Sr5YSe6 (space group C2/m) by r²SCAN+rVV10 -> elastic tensor component C44 45.6 GPa, elastic tensor component C55 45.3 GPa, elastic tensor component C66 34.9 GPa, elastic tensor component C15 -14.7 GPa, elastic tensor component C25 15.4 GPa, elastic tensor component C35 0.2 GPa
RbNaS (space group P4/nmm), vacant sodium site (VNa), in the growth that favours it most by r²SCAN+rVV10 with HSE06 band edges (remark: further charges may be stable) -> ΔHf (EF = E_VBM + Eg/2) 0.40 eV